Computed values

[r2SCAN, quasi-harmonic to first order, at constant pressure, with the electrons' part, if any] RaInO3 (space group #221): heat capacity at constant pressure at 300 K by r2SCAN = 115.5 J/(mol K)
[r2SCAN+rVV10] a-C0.43H0.32B0.25 (ρ = 2.374 g/cm³) (remark: a learned potential made the glass; the glass is under strong stress): vibrational entropy at 300 K = 0.563 k_B per atom, zero-point energy = 203 meV/atom
[r2SCAN+rVV10] CsPuAu2Sb2 (space group #164): energy above hull = 0.0 meV/atom, cohesive energy = 3.63 eV/atom, states at Fermi level = 0.07 per eV per atom, unenhanced Sommerfeld coefficient = 1.02 mJ/(mol K²), density = 9.18 g/cm³, formation energy with spin-orbit coupling = -0.669 eV/atom
[r2SCAN] ScZr3 (space group #59): energy above hull = 10 meV/atom, cohesive energy = 5.28 eV/atom, states at Fermi level = 0.71 per eV per atom, unenhanced Sommerfeld coefficient = 6.72 mJ/(mol K²), density = 5.61 g/cm³